Na2PdPtIn4 (space group Amm2) by r2SCAN => heat of formation -0.47 eV per atom
Ir2SiO7 (space group C2/c) by r2SCAN => heat of formation -1.34 eV per atom
Cu3HgI3 (space group C2/m) by r2SCAN+rVV10 => heat of formation -0.08 eV per atom
Hf2Zr2O (space group P4/mmm) by r2SCAN => heat of formation -1.19 eV per atom
(NH3OH)2SiF6·2H2O (space group C2/c) by r2SCAN+rVV10 => heat of formation -1.46 eV per atom
Sc3IrGa5 (space group Amm2) by r2SCAN => heat of formation -0.74 eV per atom
Zr10CuSn7 (space group P-31m) by r2SCAN => heat of formation -0.64 eV per atom
Sr2MgZn (space group P4/mmm) by r2SCAN => heat of formation -0.10 eV per atom
La6CN3F2 (space group C2/m) by r2SCAN => heat of formation -1.85 eV per atom
TiV2Te6 (space group C2/m) by r2SCAN+rVV10 => heat of formation -0.57 eV per atom
Ti6CSe2 (space group C2/m) by r2SCAN => heat of formation -0.88 eV per atom
Hf4GaPC2 (space group P-6m2) by PET-MAD-S 1.6 (machine-learned potential) => heat of formation -1.08 eV per atom
(CF4)(NOF3) (space group R3m) by r2SCAN+rVV10 => heat of formation -1.31 eV per atom
full-Heusler Co2FeSn by r2SCAN => heat of formation -0.05 eV per atom
BaMgZn2 (space group R3m) by PBEsol => heat of formation -0.12 eV per atom
NpCuTe2 (space group P21/c) by LDA => heat of formation -0.22 eV per atom
BaB2Se4 (space group I4/m) by r2SCAN => heat of formation -0.81 eV per atom
CuAl (space group Pm-3m) by r2SCAN => heat of formation -0.17 eV per atom [expt.: CuAl (C2/m): formation enthalpy = -9.8 kcal/mol, or -0.212 eV/atom (298 K)]
Mg3B7O13Cl (space group F-43c) by r2SCAN => heat of formation -2.71 eV per atom
Sc2OsRh (space group Fm-3m) by r2SCAN => heat of formation -0.74 eV per atom
CaNi2AlIn (space group I-4m2) by PBEsol => heat of formation -0.28 eV per atom
HfPt2Au (space group P4/mmm) by LDA (remark: doubtful: it includes the strain energy of another functional's geometry) => heat of formation -0.83 eV per atom
ZrP2O6F2 (space group P-3m1) by rVV10 => heat of formation -2.81 eV per atom
Ir2Ni3 (space group I4/mmm) by PBEsol => heat of formation 0.05 eV per atom
Mg3Au2Ga4 (space group C2/m) by r2SCAN => heat of formation -0.33 eV per atom
RbInMo2O8 (space group P-3m1) by r2SCAN => heat of formation -2.14 eV per atom
BaMoO4 (space group Pnma) by r2SCAN+U => heat of formation -2.62 eV per atom [expt.: BaMoO4 (I41/a): formation enthalpy = -373.8 kcal/mol (298 K)]
LaYSiPoO4 (space group Pbcm) by r2SCAN => heat of formation -3.09 eV per atom
NiCo2Al3 (space group I4/mmm) by r2SCAN => heat of formation -0.59 eV per atom
CoPt2Zn (space group I4/mmm) by r2SCAN => heat of formation -0.36 eV per atom
TiTa4VW4 (space group R-3m) by r2SCAN => heat of formation -0.04 eV per atom
PdCrBr6 (space group C2/m) by r2SCAN+U+rVV10 => heat of formation -0.57 eV per atom